Simulation summary

compound & symmetry & case & method & remark & result \\
\hline
YAuGe & No. 186 & (10-10)-oriented surface, AuGe termination above 2 Y & r²SCAN & - & surface energy 1.50 J/m2 \\
C2/m Gd3BiO3(100) on Fm-3m LiF(100) & - & - & r2SCAN+rVV10 with HSE06 band edges & 4f levels left out & valence offset (film less substrate) 8.29 eV; conduction offset (film less substrate) -2.94 eV \\
ScNb2Ga2 & No. 127 & - & r²SCAN & - & log moment slope with log volume 1.51; hydrostatic bulk modulus 139 GPa \\
YAu2Ga & No. 194 & - & r²SCAN & - & permittivity at 633 nm (ε1) -2.3; permittivity at 633 nm (ε2) 9.9 \\
ScI3 & R-3 & - & r2SCAN+rVV10 & - & vibrational free energy (50 K) 18 meV/atom; vibrational free energy (100 K) 10 meV/atom; vibrational free energy (200 K) -21 meV/atom; vibrational free energy (298 K) -64 meV/atom; vibrational free energy (600 K) -239 meV/atom; vibrational free energy (1000 K) -530 meV/atom \\
Ca2AuZnN & P21/m & - & r²SCAN & - & bulk modulus 62 GPa \\
C4H12Cl3CuN2 & C2/c & - & r2SCAN+rVV10 & - & hole mass (at 2° from [10−1]) 22 m_e; hole mass (along b) 25 m_e \\
ScPt2In7 & I4/mmm & - & r²SCAN & - & interband ε2 (3 eV) 12; interband ε2 (5 eV) 4.8 \\